First-principles data

sodium lanthanum titanium oxide NaLaTi2O6 (R3) by DFT-r2SCAN => cell volume (hexagonal axes) 346.8 Å³, number of formula units Z 3, volume per atom 11.56 Å³
tetragonal F2Mg by DFT (LDA) => cell volume 62.57 Å³, number of formula units Z 2, volume per atom 10.43 Å³
Ti5Pd intermetallic (Cmmm) by EAM (force field) => cell volume 210.2 Å³, number of formula units Z 2
KPd3Bi2 intermetallic (P6/mmm) by DFT-r2SCAN => cell volume 144.3 Å³, number of formula units Z 1
barium nickel tungsten oxide Ba2NiWO6 (Fm-3m) by r²SCAN+D4 => cell volume (Z = 4) 522.0 Å³, volume per atom 13.05 Å³
AlAsO4 (I-4) by r²SCAN0 => cell volume (Z = 2) 196.7 Å³
calcium lanthanum bromide Ca2LaBr6 (P21/m) by r²SCAN+rVV10 => cell volume 594.5 Å³, number of atoms in the cell 18
tin chloride SnCl2 (Cm) by r²SCAN+rVV10 => cell volume 944.6 Å³, number of formula units Z 12, volume per atom 26.24 Å³
silver niobium oxide Ag3NbO4 (Imm2) by DFT-r2SCAN (remark: doubtful: it relaxed to a cell whose proportions differ from the given one's by over 8%) => cell volume (Z = 2) 270.3 Å³, volume per atom 16.90 Å³
AuOBr (P21/c) by r²SCAN+D4 => cell volume (Z = 4) 247.0 Å³, volume per atom 20.58 Å³
tetragonal NiZn by DFT-PBE => cell volume 24.11 Å³, number of atoms in the cell 2, volume per atom 12.05 Å³
zirconium tantalum sulfide Zr3TaS8 (P2/m) by r²SCAN+D3(BJ) => cell volume 260.7 Å³, number of atoms in the cell 12
Ta3Ir2Co6Al intermetallic (Cm) by PET-OMat-S (machine-learned potential) => cell volume (24 atoms) 321.8 Å³, volume per atom 13.41 Å³
Cd2O8Te3 (C2/c) by DFT-r2SCAN => cell volume (Z = 4) 907.9 Å³
CrW3Cu4Al4 intermetallic (I4mm) by MACE-MPA-0 (machine-learned potential) => cell volume 336.0 Å³, number of atoms in the cell 24, volume per atom 14.00 Å³
FeRh2Zn (P4/mmm) by DFT-r2SCAN => cell volume (Z = 1) 53.24 Å³